Crystal	Space group	Case	experiment	Method	Remark	Result
CaLaPtGa	Amm2	-	-	r²SCAN	-	Ca 3d PDOS at E_F (states/eV/Ca atom) 0.42; La 5d PDOS at E_F (states/eV/La atom) 0.86; La 4f PDOS at E_F (states/eV/La atom) 0.12; Pt 5d PDOS at E_F (states/eV/Pt atom) 0.20; Ga 4s PDOS at E_F (states/eV/Ga atom) 0.024; Ga 4p PDOS at E_F (states/eV/Ga atom) 0.94
Si₈C₇Ge	Amm2, No. 38	boron-on-carbon substitution (site 1 of 4), 1/14 substitution	-	PET-MAD-S 1.6 (machine-learned potential)	-	substitution energy E_sub 0.98 eV
Cs3NaAg2F9	P-3m1	-	-	r²SCAN	-	hole effective mass m_h* in the (001) plane 4.1 m0; hole mass parallel to the c-axis 32 m0
Ba₄LaPt₃O₁₂	C2/m, No. 12	-	-	HSE06	-	calculated energy gap for one spin direction 3.84 eV
Rb₃Np(PO₄)₂	C2/m, No. 12	-	-	r²SCAN shifted to the HSE06 gap	-	refractive index at 589 nm at 7° to the c axis 1.64; refractive index at 589 nm for light polarized almost perpendicular to the bc plane 1.66; n (E ∥ b, λ = 589 nm) 1.67
CsKTlCl₃	P2₁/m, No. 11	-	-	r²SCAN+rVV10	-	energy above hull (E_hull) 47 meV per atom; E_coh 3.23 eV atom⁻¹; density ρ 3.89 g/cc; formation energy with SOC -1.873 eV atom⁻¹
WTiSi2C4	P3m1	Sn substituting for Si (site 2 of 2), 25% Sn	-	HSE06	-	N(E) within ~0.4 eV of E_F 0.222 states/eV per atom
MgBeTe2	Pmn21	holes	-	r²SCAN + SOC	-	thermopower S with 1e+18 carriers/cm³ at room temperature 423 μV K⁻¹; thermopower S with 1e+19 carriers/cm³ at room temperature 234 μV K⁻¹; thermopower S with 1e+20 carriers/cm³ at room temperature 98 μV K⁻¹; thermopower S with 1e+21 carriers/cm³ at room temperature 33 μV K⁻¹
SnWO5	C2	In substituting for Sn, 1 in 4	-	optB86b-vdW	doubtful: it includes the strain energy of another functional's geometry	substitution energy E_sub 2.26 eV
ThTe(110)/LaYO₃(110)	-	-	-	r²SCAN+rVV10	this method failed a lab check: work of separation	ideal work of separation 1.54 J m⁻²
Y3CBiN	P-3m1	-	-	r²SCAN	-	Re ε_r at 633 nm wavelength 1.6; imaginary part of the dielectric function at 633 nm 11
Sc₈N₇	Fm3̄m, No. 225	-	-	r²SCAN	-	shear modulus of elasticity 148 GPa; elastic modulus 352 GPa
ZrNb₂VN₄	P2/m, No. 10	FM state	-	HSE06	-	max. atomic spin moment m_s 2.127 Bohr magnetons
Ta2C	P-31m	-	Ta2C (hexagonal L'3 type, P63/mmc): band gap = 0 eV (a metal, no gap)	r²SCAN	-	calculated energy gap 0.00 eV
Zn₃MnSe₄	I4̄2m, No. 121	-	-	r²SCAN shifted to the HSE06 gap	-	calculated excess of the optical onset over the energy gap 0.10 eV; photon energy at which the direct absorption coefficient reaches 10 μm⁻¹ 3.54 eV; absorption coefficient at 589 nm from direct transitions 0.00 per μm; ideal solar cell efficiency for a 0.5 μm thick absorber with direct absorption only 10.8 %
Ba₃Rh₂O₉	R3̄c, No. 167	300 K	-	r²SCAN	-	phononic part of the thermal conductivity 2.3 W/m·K; monoisotopic lattice thermal conductivity 2.3 W/m·K; polycrystalline lattice thermal conductivity (100 nm grain size) 1.8 W/m·K; thermal diffusivity α (lattice only) 0.97 mm²/s; isochoric heat capacity per unit volume 2.34 MJ/(m³ K); anharmonic phonon line width in % of frequency (heat-capacity-weighted average) 2.0